Computed values

## rhombohedral NaMoCl$_6$ [R$\bar{3}$, rhombohedral], +3% uniaxial strain along [0001], other dimensions held
PET-OMat-S (machine-learned potential) results
remark: without LO-TO splitting
highest zone-center phonon frequency: 343 cm⁻¹

## V4AuInC2 [P-6m2]
r2SCAN results
colour CIELAB (L*): 80
colour CIELAB (a*): 2
colour CIELAB (b*): 3
colour CIELAB (C*): 3

## pyrite-type PtSb$_2$, -2.25% biaxial strain in the (001) plane
r2SCAN results
lowest optical phonon at the zone centre (negative if imaginary): 80.38 cm⁻¹

## orthorhombic BaSr$_2$RuO$_5$ [Immm, orthorhombic]
r2SCAN results
calculated band gap: 0.00 eV

## tetragonal TaVWRu [P4mm, tetragonal]
HSE06 results
elastic constant C13: 160.8 GPa
elastic constant C33: 496.0 GPa
elastic constant C44: 94.50 GPa
Poisson's ratio (Hill average): 0.307
longitudinal speed of sound in a polycrystal: 5.513 km/s
transverse speed of sound in a polycrystal: 2.909 km/s

## RbLi2(NH2)3 [Cmcm], electrons
HSE06+SOC results
Seebeck coefficient at 300 K (doping 1e+18 per cm³): -402 μV/K
Seebeck coefficient at 300 K (doping 1e+19 per cm³): -211 μV/K
Seebeck coefficient at 300 K (doping 1e+20 per cm³): -68 μV/K

## Pb1 Ra1 Se2 [R-3m]
PBEsol results
lowest optical phonon at the zone centre (negative if imaginary): 40.41 cm⁻¹
mean electronic relative permittivity: 8.822
long-wavelength refractive index (mean over directions): 2.970

## theta-Al2O3 [C2/m], Mg on Al's site next to Mg on Al's site
HSE06 results
net spin moment (charge +1): 3 μB
net spin moment (charge 0): 2 μB
net spin moment (charge -1): 1 μB
net spin moment (charge -2): 0 μB

## CoV2O6·2H2O [Pnma]
r²SCAN+U results
electron density of states mass: 8.9 m_e
effective density of conduction states at 300 K: 6.7e+20 per cm³
distance to the next conduction band of its spin: 0.00 eV
hole density of states mass: 22 m_e
effective density of valence states at 300 K: 2.5e+21 per cm³
distance to the next valence band of its spin: 0.00 eV

## orthorhombic Ca$_3$Pd [Cmcm, orthorhombic]
r2SCAN results
states at the Fermi level: 0.54 per eV per atom

## RhBi2 [P21/c]
r2SCAN results
colour CIELAB (L*): 80
colour CIELAB (a*): 0.00
colour CIELAB (b*): -2
colour CIELAB (C*): 2

## tetragonal Ca$_3$Cu$_2$O$_4$I$_2$ [I4/mmm, tetragonal]
r²SCAN+rVV10 results
electron density of states mass: 2.9 m_e
effective density of conduction states at 300 K: 1.3e+20 per cm³
distance to the next conduction band of its spin: 0.00 eV
hole mass: 0.53 m_e
hole density of states mass: 2.8 m_e
effective density of valence states at 300 K: 1.2e+20 per cm³

## double perovskite Ba$_2$ErRuO$_6$
r2SCAN results
electrons per atom (filled shells, O 2p): 5.0
band centre from the valence band top (filled shells, O 2p): -2.57 eV

## tetragonal FrFe$_2$F$_6$ [I4$_1$/amd, tetragonal]
r2SCAN results
mean spins with what they induce (Fe): 4.43 μB

## trigonal Sr$_3$Al$_3$NbSi$_2$O$_{14}$ [P321, trigonal]
GW (G₀W₀@r²SCAN) results
calculated band gap: 6.66 eV

## rhombohedral KBaOF [R3m, rhombohedral]
r2SCAN results
mean electron effective mass: 0.50 electron masses

## monoclinic FePt$_3$Ni$_8$ [P2/m, monoclinic], Fe$_\text{Pt}^{0}$ defect (next to 2 Fe and 10 Ni), 24-atom cell
r2SCAN results
density of states within about 0.4 eV of the Fermi level: 0.937 states/eV per atom
spin polarisation near the Fermi level: -65.93 %
net spin moment of the cell: 24.01 μB
largest spin moment on one atom: 3.269 μB

## BaZnGeO4 [P63]
r2SCAN results
field gradient Vzz (Zn): 3.01 ×10²¹ V/m²
field gradient's asymmetry (Zn): 0.40
quadrupole coupling size (Zn): 8.88 MHz
highest NQR line (Zn): 2.59 MHz
field gradient Vzz (Ge): -1.87 ×10²¹ V/m²
field gradient's asymmetry (Ge): 0.43

## fcc Cu (100) on cubic YZn (100), coincidence cell 3
r²SCAN+rVV10 results
work of separation: 3.43 J/m²
shortest distance across: 2.42 Å
contact potential: 0.288 eV

## tetragonal GdTeCl [P4/nmm, tetragonal]
HSE03 results
net magnetic moment: 2.33 μB per atom

## tetragonal Sr$_2$Pd$_4$Zn$_3$Al [P$\bar{4}$m2, tetragonal], V$_\text{Zn}^{0}$ defect (5-fold site), 30-atom cell
r2SCAN results
mean outward shift of the defect site's first shell of neighbours: -0.034 Å
largest shift of a host atom: 0.372 Å

## stannite Cu2ZnGeS4 [I-42m]
Boltzmann equation in r²SCAN results
share of the lattice thermal conductivity that is tunnelling between modes at 300 K by the Boltzmann equation in r2SCAN: 2.00 %
ratio of the best direction's lattice thermal conductivity to the worst's at 300 K by the Boltzmann equation in r2SCAN: 1.15
lattice thermal conductivity in its worst direction at 300 K by the Boltzmann equation in r2SCAN: 8.39 W/(m K)
mean width of the phonons, as a share of their frequency, at 300 K by the Boltzmann equation in r2SCAN: 2.40 %
mean lattice thermal conductivity in r2SCAN at 300 K: 9.2 W/(m K)

## 1T-HfSe2 [P-3m1], sheet, 1 layer
LDA results
hole mass (harmonic mean over directions): 0.153 m_e

## orthorhombic Tm$_3$Os [Pnma, orthorhombic]
r2SCAN results
formation energy: -0.35 eV per atom